At the r²SCAN level, Ag12Te6Se (space group R-3) shows a number of 4d electrons per silver atom in filled states of 9.9, an occupied Ag 4d band centre relative to EF of -4.23 eV, a number of 5s electrons per tellurium atom in filled states of 1.9, an occupied Te 5s band centre relative to EF of -11.30 eV, a number of 5p electrons per tellurium atom in filled states of 4.6 and an occupied Te 5p band centre relative to EF of -2.73 eV. According to r²SCAN, the (10-10) surface of Sc2Au4ZnGa (space group R-3m) (5.3 Å film) has a DOS near EF (about ±0.2 eV) of 0.568 states/eV per atom. At the GGA-PBEsol level, Ti substituting for V in A15 V3Pd (space group Pm-3n) (1 in 24) shows a DOS near EF (about ±0.4 eV) of 1.305 states/eV per atom. According to r²SCAN, Na3Mn2TaS6 (space group C2/m) has a net magnetic moment μ of 0.0 μB/atom. At the r2SCAN+D3(BJ) level, HfZrS2Se2 (space group C2/m) shows an electron effective mass m* of 0.61 m₀. According to r²SCAN, SmCo2Ge2 (space group I4/mmm) has a mean Co spin magnetic moment including the spin polarization it induces of 0.90 μ_B. According to r2SCAN+rVV10 shifted to the HSE06 gap, Cu3(TeO3)2I2 (space group C2/m) has a refractive index at 589 nm in a direction 44° from the a axis of 2.01, a refractive index at 589 nm at 29° to the c axis of 2.50 and a refractive index at 589 nm for light polarized along b of 2.67. According to GGA-PBEsol, AlGaSe5 (space group I-4) has a V/N of 24 Å³/atom. At the r2SCAN+U level, Li2MnGeO4 (space group Pmn2_1) shows a formation energy of -2.2 eV per atom. At the GGA-PBEsol level, LaPdNiZn (space group R3m) shows a Debye temperature derived from elastic moduli of 249.9 K. At the r2SCAN+U level, Tl2NiPdCl6 (space group Fm-3m) shows a density-of-states mass of conduction electrons of 0.70 m₀, a CB effective density of states at 300 K of 1.5e+19 cm^-3, an energy offset of the next same-spin conduction band of 1.39 eV, an exchange splitting between the conduction band minima of the two spin channels of 1.51 eV, a mh of 0.97 m₀ and a m*_DOS,h of 4.3 m₀. According to PET-OMat-S (machine-learned potential), LaGa2Si2 (space group P-3m1) has a min. optical phonon freq. at Γ (imag. as negative) of 83.70 cm^-1.